Q: What does DFT (r2SCAN) give for La2NiFeO6 (space group P21/c)?
A: The magnetic moment per atom is 0.00 μB per atom.

Task: estimate the DFT (PBEsol) result for V2C (space group P-3m1).
Answer: ρ(300 K) 28.1 μΩ·cm

Task: estimate the DFT (PBE) result for Mn2FeCoPt2Ni2 (space group P4mm) (2 + 2 superlattice) (remark: doubtful: it includes the strain energy of another functional's geometry).
Answer: formation enthalpy -0.10 eV/atom

Q: What does PET-OMat-S (machine-learned potential) give for TiWN (space group I41md)?
A: The lowest zone-center optical phonon frequency (negative if imaginary) is 108.5 cm⁻¹.

Q: What does DFT (r2SCAN) give for BaPbSi2O6 (space group Cmcm)?
A: The theoretical density is 5.26 g/cm³, the energy above the convex hull of competing phases is -18 meV atom⁻¹ and the atomisation energy per atom is 5.95 eV/atom.

Q: What does DFT (PBEsol) give for ordered In0.5Ga0.5N (space group P3m1) (on the lattice of InAlN2) (remark: without LO-TO splitting)?
A: The top zone-centre optical mode is 680 cm⁻¹.

Q: What does hybrid DFT (HSE06) give for Pb2TiSnO6 (space group P4/mmm)?
A: The computed direct band gap is 3.059 eV.

Task: estimate the hybrid DFT (HSE06) result for PtTeSe (space group P3m1).
Answer: computed band gap 0.00 eV

Q: What does hybrid DFT (HSE06) give for K3VO4 (space group I-42m)?
A: The computed minimum direct energy gap is 5.26 eV.

Q: What does WC give for hexagonal NiSe (space group P63/mmc) (at 3 GPa)?
A: The lowest zone-center optical phonon frequency (negative if imaginary) is 129.3 cm⁻¹.

Q: What does DFT (PBEsol) give for LiZnP (space group F-43m) (at 6 GPa)?
A: The modulus of rigidity (Hill average) is 63.31 GPa, the E_Hill is 155.5 GPa, the c11 is 165.7 GPa, the c12 is 60.29 GPa and the c44 is 71.56 GPa.

Task: estimate the DFT (r2SCAN) result for Sr3CrIr2O9 (space group P4/mmm).
Answer: theoretical density 7.75 g/cm³, energy above the convex hull of competing phases 99 meV atom⁻¹, atomisation energy per atom 5.30 eV/atom and DOS(E_F) 0.43 per eV per atom

Task: estimate the DFT (r2SCAN) result for NiPt2Al2 (space group P4/m) (remark: the magnetic order is undecided).
Answer: maximum magnetic moment on an individual atom 0.57 μB, μ_0M_s 0.05 T, absolute spin polarisation at the Fermi level 23 % and FM stabilisation energy against the most favourable competing order 0.0 meV per magnetic atom

Task: estimate the DFT-LDA result for Heusler ScAu2Al.
Answer: electronic density of states near the Fermi level (within about 0.2 eV) 0.439 states/eV per atom and Fermi-surface average of v_F 7.021 10⁵ m/s

Q: What does r²SCAN+rVV10 give for Ac2Os2I (space group P-6m2)?
A: The volume per atom is 30.9 A^3/atom.

Task: estimate the DFT (PBE) result for TiTaAl2 (space group I4/mmm).
Answer: formation enthalpy -0.33 eV/atom